Computed values

compound & space group & method & remark & result \\
\hline
lithium strontium aluminum fluoride (LiSAF) & - & r2SCAN & - & net magnetic moment 0.00 μB per formula unit \\
Li3ScO3 & R-3 & r2SCAN & - & total spin moment per formula unit 0.00 μB \\
Sc3Co3SnGe2 & P-62m & r2SCAN & - & total magnetic moment 0.00 μB per formula unit \\
Na2Cd3Si3O10 & C2/c & r2SCAN & - & total magnetic moment 0.00 μB per formula unit \\
BiCrBO5 & C2/c & r2SCAN+U & - & net magnetic moment per formula unit 2.0 μB \\
SrCaPt & Pnma & PBEsol & - & net magnetic moment 0.00 μB per formula unit \\
cubic GeV4S8 & - & r2SCAN & the magnetic order is undecided & magnetic moment 0.00 μB/formula unit \\
CaEuSnCl6 & P3m1 & r2SCAN+rVV10 & the magnetic order is undecided & net magnetic moment 7.00 μB per formula unit \\
MgCd2Se2S & Cmc21 & r2SCAN+rVV10 & - & total magnetic moment 0.00 μB per formula unit \\
SrZnO2 (strontium zinc oxide) & Pnma & r2SCAN+rVV10 & - & total spin moment 0.00 μB/formula unit \\
Ca3Fe2O5I2 & I4/mmm & mBEEF & other calculations of this phase find no net moment & net magnetic moment 9.44 μB per formula unit \\
YVSe2Te2 & P-6m2 & LDA & - & total magnetic moment per formula unit 0.00 μB \\
Dy4Cd & I4/mmm & r2SCAN & 4f moments left out & total spin moment 1.06 μB/formula unit \\
Ni2Au & C2/m & PBE & another spin order may be lower & net magnetic moment 1.13 μB per formula unit \\
MnTeO4 & I41md & r2SCAN+U & the magnetic order is undecided & magnetic moment 4.61 μB per formula unit \\
MnFe3S4 & P-42m & r2SCAN & another spin order may be lower & magnetic moment 0.83 μB/formula unit \\